First-principles data

Formula  Space group  Method  Result
YbCu₂Si₂  I4/mmm, No. 139  DFT-PBEsol  ρ_ph(300 K) along the most conductive axis 6.64 μΩ·cm; ratio of the resistivity along the least conductive direction to that along the most conductive 1.36; phonon-limited electrical resistivity at 77 K from the Ziman formula 1.14 μΩ·cm; phonon-limited temperature coefficient of resistivity α (300 K) 0.383 % per K; electron mean free time in the Drude model at 300 K 26.8 fs; ħω_p (PBEsol) 4.76 eV
SrAu2Si2  I4/mmm  DFT-PBEsol  ρ_ph(300 K) along the most conductive axis 11.52 μΩ·cm; ratio of the resistivity along the least conductive direction to that along the most conductive 1.57; phonon-limited electrical resistivity at 77 K from the Ziman formula 2.72 μΩ·cm; phonon-limited temperature coefficient of resistivity α (300 K) 0.36 % per K; electron mean free time in the Drude model at 300 K 10.2 fs; ħω_p (PBEsol) 5.63 eV
ordered Hf₀.₅Zr₀.₅  P6̄m2, No. 187  DFT-PBEsol  ρ_ph(300 K) along the most conductive axis 29.81 μΩ·cm; ratio of the resistivity along the least conductive direction to that along the most conductive 1.12; phonon-limited electrical resistivity at 77 K from the Ziman formula 5.80 μΩ·cm; phonon-limited temperature coefficient of resistivity α (300 K) 0.35 % per K; electron mean free time in the Drude model at 300 K 10.0 fs; ħω_p (PBEsol) 3.90 eV
ZrTaCN  P4/mmm, No. 123  DFT-PBEsol  ρ_ph(300 K) along the most conductive axis 15.45 μΩ·cm; ratio of the resistivity along the least conductive direction to that along the most conductive 1.02; phonon-limited electrical resistivity at 77 K from the Ziman formula 1.97 μΩ·cm; phonon-limited temperature coefficient of resistivity α (300 K) 0.42 % per K; electron mean free time in the Drude model at 300 K 5.1 fs; ħω_p (PBEsol) 7.84 eV
Nb₂ZnC  P6₃/mmc, No. 194  DFT-PBEsol  ρ_ph(300 K) along the most conductive axis 49.71 μΩ·cm; ratio of the resistivity along the least conductive direction to that along the most conductive 1.06; phonon-limited electrical resistivity at 77 K from the Ziman formula 7.76 μΩ·cm; phonon-limited temperature coefficient of resistivity α (300 K) 0.38 % per K; electron mean free time in the Drude model at 300 K 15.2 fs; ħω_p (PBEsol) 2.52 eV
Y₃Ir₃SiP₂  P6̄2m, No. 189  DFT-PBEsol  ρ_ph(300 K) along the most conductive axis 13.84 μΩ·cm; ratio of the resistivity along the least conductive direction to that along the most conductive 6.51; phonon-limited electrical resistivity at 77 K from the Ziman formula 5.15 μΩ·cm; phonon-limited temperature coefficient of resistivity α (300 K) 0.37 % per K; electron mean free time in the Drude model at 300 K 12.7 fs; ħω_p (PBEsol) 3.48 eV
TaPd₂  Immm, No. 71  DFT-PBEsol  ρ_ph(300 K) along the most conductive axis 10.71 μΩ·cm; ratio of the resistivity along the least conductive direction to that along the most conductive 2.54; phonon-limited electrical resistivity at 77 K from the Ziman formula 2.41 μΩ·cm; phonon-limited temperature coefficient of resistivity α (300 K) 0.35 % per K; electron mean free time in the Drude model at 300 K 11.4 fs; ħω_p (PBEsol) 5.62 eV
Li₂Al₃Sn  P4/mmm, No. 123  DFT-PBEsol  ρ_ph(300 K) along the most conductive axis 6.76 μΩ·cm; ratio of the resistivity along the least conductive direction to that along the most conductive 4.27; phonon-limited electrical resistivity at 77 K from the Ziman formula 1.31 μΩ·cm; phonon-limited temperature coefficient of resistivity α (300 K) 0.371 % per K; electron mean free time in the Drude model at 300 K 8.3 fs; ħω_p (PBEsol) 8.07 eV
TaFeRu2  Fm-3m  DFT-PBEsol  ρ_ph(300 K) along the most conductive axis 16.25 μΩ·cm; average current spin polarisation with electron–phonon scattering alone 29 %; magnitude of the mean phonon-limited current spin polarization 29 %; max. current spin polarization P_max over all directions (e–ph scattering only) 29 %
LiPdH  P4/mmm, No. 123  DFT-r2SCAN  ρ_ph(300 K) along the most conductive axis 2.76 μΩ·cm; ratio of the resistivity along the least conductive direction to that along the most conductive 1.71; phonon contribution to the resistivity at 77 K (Ziman formula, r2SCAN meta-GGA) 0.37 μΩ·cm; phonon-limited temperature coefficient of resistivity α (r2SCAN, 300 K) 0.537 % per K; Drude relaxation time at 300 K (r2SCAN) 28.1 fs; Drude plasma frequency calculated with r2SCAN 6.76 eV
Th₂AgSi₃  P6̄m2, No. 187  DFT-PBEsol  ρ_ph(300 K) along the most conductive axis 11.35 μΩ·cm; ratio of the resistivity along the least conductive direction to that along the most conductive 5.24; phonon-limited electrical resistivity at 77 K from the Ziman formula 1.99 μΩ·cm; phonon-limited temperature coefficient of resistivity α (300 K) 0.39 % per K; electron mean free time in the Drude model at 300 K 19.0 fs; ħω_p (PBEsol) 4.07 eV
CoPtP  P4/nmm, No. 129  DFT-PBEsol  ρ_ph(300 K) along the most conductive axis 21.26 μΩ·cm; ratio of the resistivity along the least conductive direction to that along the most conductive 1.25; phonon-limited electrical resistivity at 77 K from the Ziman formula 4.33 μΩ·cm; phonon-limited temperature coefficient of resistivity α (300 K) 0.37 % per K; electron mean free time in the Drude model at 300 K 30.7 fs; ħω_p (PBEsol) 2.55 eV